crystal & space group & theory & result \\
\hline
tetragonal barium nickel platinum antimonide Ba$_{2}$NiPt$_{4}$Sb$_{3}$ & P$\bar{4}$m2, no. 115 & DFT (r2SCAN) & distance between the nearest nickel and platinum atoms 2.63 Å; distance between the nearest platinum and antimony atoms 2.63 Å; distance between the nearest barium and nickel atoms 3.47 Å \\
monoclinic sodium actinium neptunium telluride Na$_{3}$Ac$_{2}$NpTe$_{6}$ & C2/m, no. 12 & r2SCAN+rVV10 & distance between the nearest neptunium and tellurium atoms 3.19 Å; distance between the nearest sodium and tellurium atoms 3.23 Å; distance between the nearest actinium and tellurium atoms 3.30 Å \\
orthorhombic intermetallic SrMgAu$_{2}$ & Pnma, no. 62 & DFT (r2SCAN) & distance between the nearest magnesium and gold atoms 2.69 Å; distance between the nearest strontium and gold atoms 3.27 Å \\
B2 YbMg & - & DFT (r2SCAN) & distance between the nearest ytterbium and magnesium atoms 3.34 Å \\
cubic intermetallic Ni$_{2}$Au & Fd$\bar{3}$m, no. 227 & DFT (r2SCAN) & distance between nearest nickel atoms 2.38 Å; distance between the nearest nickel and gold atoms 2.79 Å \\
tetragonal barium tin arsenide Ba$_{2}$SnAs$_{2}$ & P4/mbm, no. 127 & r2SCAN+rVV10 & distance between nearest arsenic atoms 2.52 Å; distance between the nearest tin and arsenic atoms 3.20 Å; distance between the nearest barium and arsenic atoms 3.35 Å \\
rhombohedral intermetallic Y$_{2}$FeAl$_{3}$ & R$\bar{3}$m, no. 166 & DFT (r2SCAN) & distance between the nearest iron and aluminum atoms 2.71 Å; distance between the nearest yttrium and aluminum atoms 3.16 Å \\
Rb2KSbBr6 & P21/c & r2SCAN+rVV10 & distance between the nearest antimony and bromine atoms 2.80 Å; distance between the nearest potassium and bromine atoms 3.15 Å; distance between the nearest rubidium and bromine atoms 3.40 Å \\
cubic intermetallic MgHfCu$_{2}$ & Fm$\bar{3}$m, no. 225 & DFT (r2SCAN) & distance between the nearest hafnium and copper atoms 2.73 Å; distance between the nearest magnesium and copper atoms 2.73 Å \\
orthorhombic intermetallic ScPt$_{2}$Al$_{4}$ & Pnma, no. 62 & DFT (r2SCAN) & distance between the nearest platinum and aluminum atoms 2.50 Å; distance between the nearest scandium and aluminum atoms 2.92 Å \\
K2NdPmTe4 & P2/m & r2SCAN+rVV10 & distance between the nearest promethium and tellurium atoms 3.17 Å; distance between the nearest neodymium and tellurium atoms 3.18 Å; distance between the nearest potassium and tellurium atoms 3.49 Å \\
Mg3ZrAg2 & P4/mmm & DFT (r2SCAN) & distance between the nearest magnesium and silver atoms 2.85 Å; distance between the nearest magnesium and zirconium atoms 3.19 Å \\
monoclinic Ba1 O6 P2 & P2$_{1}$/c, no. 14 & DFT (r2SCAN) & distance between the nearest phosphorus and oxygen atoms 1.48 Å; distance between the nearest barium and oxygen atoms 2.70 Å \\
hexagonal intermetallic Nb$_{2}$Co$_{3}$Ir$_{3}$ & P$\bar{6}$m2, no. 187 & DFT (r2SCAN) & distance between nearest iridium atoms 2.64 Å; distance between the nearest cobalt and iridium atoms 2.65 Å; distance between the nearest niobium and cobalt atoms 2.66 Å; distance between the nearest niobium and iridium atoms 2.70 Å \\
orthorhombic intermetallic Ca$_{2}$Hg & Pnma, no. 62 & DFT (r2SCAN) & distance between the nearest calcium and mercury atoms 3.16 Å \\
tetragonal As1 Gd1 O1 Ru1 & P4/nmm, no. 129 & DFT (r2SCAN) & distance between the nearest gadolinium and oxygen atoms 2.29 Å; distance between the nearest ruthenium and arsenic atoms 2.41 Å \\